First-principles data

LaAuZn2Ga in #107 / MACE-MPA-0 (machine-learned potential) / volume of the conventional unit cell: 208.3 Å³ / number of atoms in the cell: 10
ZrAu2Zn3 in #191 / DFT (r2SCAN) / volume of the conventional unit cell: 101.0 Å³ / number of atoms in the cell: 6
BeZnSi2As4 in #121 / DFT (PBEsol) / volume of the conventional unit cell (Z = 2): 319.8 Å³ / volume per atom: 19.99 Å³
Ta3SbSe6 in #182 / r2SCAN+rVV10 / volume of the conventional unit cell (20 atoms): 451.6 Å³
MgNiSi2 in #11 / DFT (r2SCAN) / volume of the conventional unit cell: 117.9 Å³ / number of formula units Z: 2
Li2SnSiS4 in #8 / r2SCAN+rVV10 / volume of the conventional unit cell: 327.7 Å³ / number of formula units Z: 2
ScTaO4 (scandium orthotantalate) in #109 / DFT (r2SCAN) / volume of the conventional unit cell: 284.7 Å³ / number of formula units Z: 4
In (indium metal) in #139 / PET-OMat-S (machine-learned potential) / volume of the conventional unit cell: 55.02 Å³ / number of atoms in the cell: 2 / volume per atom: 27.51 Å³
KNb8O14 in C2/m / DFT (r2SCAN) / volume of the conventional unit cell: 1697 Å³ / number of formula units Z: 6
Cs2BeO2 in #12 / DFT (PBEsol) / volume of the conventional unit cell: 444.9 Å³ / number of formula units Z: 4
CaLiBi in P4/nmm / DFT (r2SCAN) / volume of the conventional unit cell: 159.0 Å³ / number of formula units Z: 2
zinc-blende indium(III) nitride / AM05+SOC / volume of the conventional unit cell (Z = 4): 124.3 Å³
C2H8AtN in C2/m / PET-MAD-S 1.6+D3(BJ) (machine-learned potential) (remark: doubtful: it relaxed to a cell whose proportions differ from the given one's by over 8%) / volume of the conventional unit cell (48 atoms): 564.1 Å³ / volume per atom: 11.75 Å³
Sc2Co12B7 in #174 / DFT (r2SCAN) / volume of the conventional unit cell (21 atoms): 196.6 Å³ / volume per atom: 9.360 Å³
Ti3TaNb2GeSi2 in #8 / DFT (r2SCAN) / volume of the conventional unit cell (Z = 4): 575.7 Å³
Sc4BiTe2Se in I4/mmm / PET-OMat-S (machine-learned potential) / volume of the conventional unit cell: 398.8 Å³ / number of atoms in the cell: 16